First-principles data

r²SCAN gives AuGaS2 in R-3m (at 600 K) an intragrain lattice thermal conductivity along a for a grain size of 100 nm of 1.9 W/(m·K), a lattice thermal conductivity κL of an individual 100 nm crystallite along the b axis of 1.9 W/(m·K) and a lattice thermal conductivity κL of an individual 100 nm crystallite along the c axis of 3.5 W/(m·K). r²SCAN gives TlMnAs3S6 in P31c, No. 159 (at 300 K) an intragrain lattice thermal conductivity along a for a grain size of 100 nm of 0.23 W/(m·K), a lattice thermal conductivity κL of an individual 100 nm crystallite along the b axis of 0.23 W/(m·K) and a lattice thermal conductivity κL of an individual 100 nm crystallite along the c axis of 1.8 W/(m·K). r2SCAN+U gives CaMnF6 in R-3, No. 148 (at 300 K) an intragrain lattice thermal conductivity along a for a grain size of 100 nm of 1.3 W/(m·K), a lattice thermal conductivity κL of an individual 100 nm crystallite along the b axis of 1.3 W/(m·K) and a lattice thermal conductivity κL of an individual 100 nm crystallite along the c axis of 1.7 W/(m·K). r²SCAN predicts that CaMg2CrN4 in Pmn21 (at 300 K) has an intragrain lattice thermal conductivity along a for a grain size of 100 nm of 7.1 W/(m·K), a lattice thermal conductivity κL of an individual 100 nm crystallite along the b axis of 4.3 W/(m·K) and a lattice thermal conductivity κL of an individual 100 nm crystallite along the c axis of 6.6 W/(m·K). r2SCAN+U gives CaMnTeO6 in P312, No. 149 (at 600 K) an intragrain lattice thermal conductivity along a for a grain size of 100 nm of 6.0 W/(m·K), a lattice thermal conductivity κL of an individual 100 nm crystallite along the b axis of 6.0 W/(m·K) and a lattice thermal conductivity κL of an individual 100 nm crystallite along the c axis of 2.3 W/(m·K). r2SCAN+rVV10 gives CsGdMnSe3 in Cmcm, No. 63 (at 300 K) an intragrain lattice thermal conductivity along a for a grain size of 100 nm of 1.9 W/(m·K), a lattice thermal conductivity κL of an individual 100 nm crystallite along the b axis of 0.49 W/(m·K) and a lattice thermal conductivity κL of an individual 100 nm crystallite along the c axis of 1.2 W/(m·K). r²SCAN gives β-ytterbium disilicate (at 300 K) an intragrain lattice thermal conductivity along a for a grain size of 100 nm of 6.1 W/(m·K), a lattice thermal conductivity κL of an individual 100 nm crystallite along the b axis of 3.4 W/(m·K) and a lattice thermal conductivity κL of an individual 100 nm crystallite along the c axis of 4.6 W/(m·K). r2SCAN+rVV10 gives In2SnTe in I-42d (at 600 K) an intragrain lattice thermal conductivity along a for a grain size of 100 nm of 1.1 W/(m·K), a lattice thermal conductivity κL of an individual 100 nm crystallite along the b axis of 1.1 W/(m·K) and a lattice thermal conductivity κL of an individual 100 nm crystallite along the c axis of 1.0 W/(m·K). r²SCAN gives Zr2Pt2InSb in I-42d, No. 122 (at 300 K) an intragrain lattice thermal conductivity along a for a grain size of 100 nm of 7.4 W/(m·K), a lattice thermal conductivity κL of an individual 100 nm crystallite along the b axis of 7.4 W/(m·K) and a lattice thermal conductivity κL of an individual 100 nm crystallite along the c axis of 6.7 W/(m·K). r2SCAN+rVV10 gives GaSe2 in P1, No. 1 (at 600 K) an intragrain lattice thermal conductivity along a for a grain size of 100 nm of 2.4 W/(m·K), a lattice thermal conductivity κL of an individual 100 nm crystallite along the b axis of 0.90 W/(m·K) and a lattice thermal conductivity κL of an individual 100 nm crystallite along the c axis of 1.1 W/(m·K). r²SCAN gives Mg2ZnN2 in C2/m, No. 12 (at 300 K) an intragrain lattice thermal conductivity along a for a grain size of 100 nm of 4.1 W/(m·K), a lattice thermal conductivity κL of an individual 100 nm crystallite along the b axis of 5.4 W/(m·K) and a lattice thermal conductivity κL of an individual 100 nm crystallite along the c axis of 4.2 W/(m·K). r2SCAN+rVV10 predicts that In3AsSe3 in Pmn21, No. 31 (at 600 K) has an intragrain lattice thermal conductivity along a for a grain size of 100 nm of 1.4 W/(m·K), a lattice thermal conductivity κL of an individual 100 nm crystallite along the b axis of 0.52 W/(m·K) and a lattice thermal conductivity κL of an individual 100 nm crystallite along the c axis of 0.64 W/(m·K). r2SCAN+U gives MgMnTeO6 in P312, No. 149 (at 600 K) an intragrain lattice thermal conductivity along a for a grain size of 100 nm of 5.7 W/(m·K), a lattice thermal conductivity κL of an individual 100 nm crystallite along the b axis of 5.7 W/(m·K) and a lattice thermal conductivity κL of an individual 100 nm crystallite along the c axis of 2.6 W/(m·K). r²SCAN gives Pr(SO4)(OH) in P21/c, No. 14 (at 300 K) an intragrain lattice thermal conductivity along a for a grain size of 100 nm of 2.3 W/(m·K), a lattice thermal conductivity κL of an individual 100 nm crystallite along the b axis of 1.7 W/(m·K) and a lattice thermal conductivity κL of an individual 100 nm crystallite along the c axis of 1.8 W/(m·K). r²SCAN gives Gd7LuO12 in I212121, No. 24 (at 600 K) an intragrain lattice thermal conductivity along a for a grain size of 100 nm of 3.2 W/(m·K), a lattice thermal conductivity κL of an individual 100 nm crystallite along the b axis of 3.2 W/(m·K) and a lattice thermal conductivity κL of an individual 100 nm crystallite along the c axis of 3.1 W/(m·K). r2SCAN+U gives SrZnNiF6 in P-31c, No. 163 (at 300 K) an intragrain lattice thermal conductivity along a for a grain size of 100 nm of 2.9 W/(m·K), a lattice thermal conductivity κL of an individual 100 nm crystallite along the b axis of 2.9 W/(m·K) and a lattice thermal conductivity κL of an individual 100 nm crystallite along the c axis of 2.4 W/(m·K).